Calculated properties

Within r2SCAN+rVV10, gallium(I) bromide (GaBr) (space group Cmcm) is found to have a unit cell volume of 211.4 Å³ and a number of atoms in the cell of 8.